Calculated properties

According to MS2, chalcopyrite GaLiTe2 has a ΔE_f of -0.65 eV per atom. At the Boltzmann equation in r2SCAN level, ZnCu2SiTe4 (space group I-4) (temperature: 300) shows a κ_l,avg (300 K, phonon BTE, r2SCAN) of 7.89 W/m·K, a r2SCAN BTE phonon thermal conductivity κ_ph in the direction of poorest heat conduction at 300 K of 7.82 W/m·K, an anisotropy factor κ_lat(max)/κ_lat(min) at T = 300 K from the BTE with the r2SCAN meta-GGA of 1.01 and a r2SCAN average phonon linewidth-to-frequency ratio at 300 K of 1.1 %. At the r2SCAN level, Ba2P (space group I41/amd) shows a ρλ figure of merit for c-axis transport of 55.41 10⁻¹⁶ Ω m². At the r2SCAN level, Ba2CaPt4In3 (space group P-4m2) shows a Drude plasma frequency of 3.74 eV, an rms band velocity at the Fermi level of 4.86 ×10⁵ m/s, a ρλ of 18.7 ×10⁻¹⁶ Ω m², a ħω_p,min of 3.21 eV, a ħω_p (max) of 3.97 eV and a ρλ product along the best axis of 16.6 ×10⁻¹⁶ Ω m². At the r2SCAN+rVV10 level, Y2SnP (space group R-3m) shows a centre of gravity of the occupied P 3p states with respect to the Fermi energy of -2.98 eV. According to HSE06, ULi2Cl5 (space group Pmmn) has a computed direct gap E_g^dir of 3.06 eV. According to r2SCAN, Ag2RuV (space group P4/nmm) has a colour parameter L* of 83, a CIELAB a* (+ red, − green) of 0.00, a color parameter b* of 1 and a chroma C* of 1. At the PET-OMAD-S (machine-learned potential) level, Zn3Be3Se5Te (space group P3m1) shows a softest optical mode frequency at q = 0 (negative if unstable) of 33.25 cm⁻¹. According to SOGGA11, InZnAg2 (space group I-4m2) has a V/N of 19.2 Å3/atom. At the r2SCAN level, AlRu2P (space group Cmcm) shows a V_zz(Ru) of -0.34 ×10²¹ V/m², an EFG asymmetry parameter η at the Ru site of 0.56, a Ru NQCC (absolute value) of 3.73 MHz, a highest Ru NQR frequency of 1.06 MHz, a V_zz(Al) of -0.42 ×10²¹ V/m² and an EFG asymmetry parameter η at the Al site of 0.04. At the r2SCAN+U level, MoCrRbF6 (space group C2/c) shows a Cr NQCC (absolute value) of 26.5 MHz, a highest Cr NQR frequency of 13.4 MHz, a V_zz(Mo) of 4.04 ×10²¹ V/m², an EFG asymmetry parameter η at the Mo site of 0.34, a Mo NQCC (absolute value) of 2.15 MHz and a highest Mo NQR frequency of 0.632 MHz. At the HSE06 + SOC level, electrons in CsAg3S2 (space group C2/m) shows an absolute Seebeck coefficient S(T = 300 K) at doping level N = 1e+18 cm⁻³ of -333 μV/K, an absolute Seebeck coefficient S(T = 300 K) at doping level N = 1e+19 cm⁻³ of -151 μV/K and an absolute Seebeck coefficient S(T = 300 K) at doping level N = 1e+20 cm⁻³ of -44 μV/K. At the r2SCAN+rVV10 level, SnSb2Te4 (space group P63mc) shows a magnetic moment of 0.00 μ_B/atom. At the HSE06 level, Ga substituting for Nb in A15 Nb3Pt (space group Pm-3n) (1 in 24) shows a DOS near E_F (about ±0.4 eV) of 0.714 states/eV per atom. At the a calculation of Ce³⁺'s light (r2SCAN+U ΔSCF and a learned potential's force constants) level, Ba2CaB2O6 (space group C2/m) shows a width per band of the emission doublet of trivalent cerium at 300 K of 321 meV. At the PBEsol level, Co4N (space group Pm-3m) (+2% uniaxial strain along [111]) shows a softest optical mode frequency at q = 0 (negative if unstable) of 101.6 cm⁻¹.